{"formula": "tetragonal ZnAl₂GeN₄", "sg": "No. 121", "case": "temperature: 300", "xc": "self-consistent phonons (a learned potential corrected by r2SCAN, on DFT's structure as the potential relaxed it when warm)", "F_vib(300 K, SCPH, r2SCAN-corrected MLIP) [meV per atom]": 71.4, "SCPH phonon entropy Sph(300 K) from an ML potential with an r²SCAN correction [J/(mol K)]": 105.6, "onset temperature of phonon stability (SCPH, ML potential corrected to r²SCAN) [K]": 0.0, "anharmonicity measure σ^A at room temperature without zero-point motion (SCPH, r2SCAN-corrected potential)": 0.14}
{"formula": "chalcopyrite CdSiAs2", "sg": "I-42d", "case": "temperature: 300", "measured": "standard entropy 150.8 J/(mol K)", "xc": "self-consistent phonons (a learned potential corrected by r2SCAN, on DFT's structure as the potential relaxed it when warm)", "F_vib(300 K, SCPH, r2SCAN-corrected MLIP) [meV per atom]": -18.3, "SCPH phonon entropy Sph(300 K) from an ML potential with an r²SCAN correction [J/(mol K)]": 132.8, "onset temperature of phonon stability (SCPH, ML potential corrected to r²SCAN) [K]": 0.0, "anharmonicity measure σ^A at room temperature without zero-point motion (SCPH, r2SCAN-corrected potential)": 0.19}
{"formula": "brownmillerite Sr₂In₂O₅", "sg": "No. 46", "case": "temperature: 300", "xc": "self-consistent phonons (a learned potential corrected by r2SCAN, on DFT's structure as the potential relaxed it when warm)", "F_vib(300 K, SCPH, r2SCAN-corrected MLIP) [meV per atom]": 12.5, "SCPH phonon entropy Sph(300 K) from an ML potential with an r²SCAN correction [J/(mol K)]": 228.6, "onset temperature of phonon stability (SCPH, ML potential corrected to r²SCAN) [K]": 0.0, "anharmonicity measure σ^A at room temperature without zero-point motion (SCPH, r2SCAN-corrected potential)": 0.23}
{"formula": "monoclinic Ag₂HgGeSe₂S₂", "sg": "No. 5", "case": "temperature: 300", "xc": "self-consistent phonons (a learned potential corrected by r2SCAN, on DFT's structure as the potential relaxed it when warm)", "F_vib(300 K, SCPH, r2SCAN-corrected MLIP) [meV per atom]": -49.7, "SCPH phonon entropy Sph(300 K) from an ML potential with an r²SCAN correction [J/(mol K)]": 335.2, "onset temperature of phonon stability (SCPH, ML potential corrected to r²SCAN) [K]": 0.0, "anharmonicity measure σ^A at room temperature without zero-point motion (SCPH, r2SCAN-corrected potential)": 0.34}